Simulation summary

Li$_{3}$Nb$_{3}$O$_{12}$Te (space group R3) was studied in r²SCAN, where its bulk modulus B$_{0}$ equals 120 GPa.
LaMgRh4 (space group F-43m) was studied in r²SCAN, where its bulk modulus B$_{0}$ equals 151 GPa.
Au$_{3}$F$_{2}$H$_{4}$Na$_{3}$ (space group Cm) was studied in PET-MAD-S 1.6 (machine-learned potential), where its bulk modulus B$_{0}$ equals 29 GPa.
Al$_{2}$CrLi$_{5}$Nb$_{2}$O$_{10}$ (space group R$\bar{3}$m) was studied in r²SCAN, where its bulk modulus B$_{0}$ equals 156 GPa.
Na4AgI5 (space group Immm) was studied in GGA-PBEsol, where its bulk modulus B$_{0}$ equals 21 GPa.
B$_{8}$Fe$_{3}$Ta$_{7}$ (space group P6/mmm) was studied in r²SCAN, where its bulk modulus B$_{0}$ equals 281 GPa.
tetragonal Cs2AsBr5 (space group I4mm, no. 107) was studied in GGA-PBEsol, where its bulk modulus B$_{0}$ equals 10 GPa.
Hf3ZrSb2As2 (space group P3m1) was studied in r²SCAN, where its bulk modulus B$_{0}$ equals 119 GPa.
MnSc$_{3}$Se$_{6}$ (space group R3) was studied in r²SCAN, where its bulk modulus B$_{0}$ equals 67 GPa.
Sr2Zn4GeSi3 (space group P-4m2) was studied in r²SCAN, where its bulk modulus B$_{0}$ equals 70 GPa.
Cd$_{2}$MgO$_{5}$Zn$_{2}$ (space group C222) was studied in MACE-MPA-0 (machine-learned potential), where its bulk modulus B$_{0}$ equals 107 GPa.
AlBaCa$_{2}$ (space group Cmcm) was studied in r²SCAN, where its bulk modulus B$_{0}$ equals 20 GPa.
Within r²SCAN+rVV10, BiCa$_{2}$F (space group P2$_{1}$/c) is found to have a bulk modulus B$_{0}$ of 44 GPa.
Within r²SCAN, Ga$_{2}$Tb (space group P6/mmm) is found to have a bulk modulus B$_{0}$ of 83 GPa.
pyrite-type plumbic oxide was studied in GGA-PBEsol, where its bulk modulus B$_{0}$ equals 151 GPa. Measurements on PbO2 (P42/mnm) find a bulk modulus of 170 GPa.
As$_{2}$BaMnO$_{2}$SrZn$_{2}$ (space group I4mm) was studied in r²SCAN, where its bulk modulus B$_{0}$ equals 70 GPa.